First-principles data

Formula & Symmetry & Functional & States at the Fermi level [per eV per atom] \\
\hline
Ba8PtP2 & C2/m & DFT-r2SCAN & 0.47 \\
Cu6RhF12 & R-3 & r²SCAN+U & 0.43 \\
Au2Be & I4/mmm & DFT-r2SCAN & 0.23 \\
MgIr2Si & Cmcm & DFT-r2SCAN & 0.62 \\
Fe2PtCu & P4/mmm & DFT-r2SCAN & 0.53 \\
Mg4Rh2Bi5 & P2/m & DFT-r2SCAN & 0.38 \\
Co4Ni15Ga & P4/mmm & DFT-r2SCAN & 0.93 \\
ScPd2 & Pnma & DFT-r2SCAN & 0.41 \\